r²SCAN with spin-orbit coupling in second variation gives Fe4CoB2P (I4/mcm) an orbital moment of the most magnetic atom in r2SCAN of 0.042 μB.